Computed values

band alignment in G0W0 (on r2SCAN's bands) predicts that the (100) face of KMgAs (P4/nmm) (atoms: as cut) has a surface IP (G0W0) of 4.98 eV and a surface G0W0 electron affinity of 2.45 eV.
band alignment in G0W0 (on r2SCAN's bands) predicts that the (001) face of AgGa5Se8 (P-42m) has a surface IP (G0W0) of 6.05 eV and a G0W0 electron affinity of the most stable surface of 4.31 eV.
G0W0 from r2SCAN, with the vacuum from r2SCAN gives the (11-20) face of CdGa4As4Se (R3m) a surface IP (G0W0) of 5.81 eV and a surface G0W0 electron affinity of 4.64 eV.